First-principles data

crystal  symmetry  theory  resistivity times mean free path along worst axis [×10⁻¹⁶ Ω m²]
Ta5B6  Cmmm  r2SCAN meta-GGA  14.4